First-principles data

Li3Ga (Fm-3m), -3.6% biaxial strain in the (110) plane, other dimensions held / PET-OMat-S (machine-learned potential) / lowest ω_opt(Γ) (< 0 if imaginary): 213.5 cm^-1
Zr2TiTe6 (P-3m1) / HSE06+D3(BJ) / lowest ω_opt(Γ) (< 0 if imaginary): 32.07 cm^-1